CaBr4 in P-1 was studied in r2SCAN+rVV10, where its formation energy equals -1.36 eV per atom.
Within PBEsol+D3(BJ), a Hg substitutional on Zn (HgZn) in silver tetraiodozincate in Pmn2_1 (on 1 of 4 sublattice sites) (remark: doubtful: it includes the strain energy of another functional's geometry) is found to have a substitution energy of 0.81 eV.